Computed values

compound; symmetry; theory; unit cell volume (Z = 2) [Å³]
La6Sb2Bi3As; C2, no. 5; DFT-PBEsol; 804.0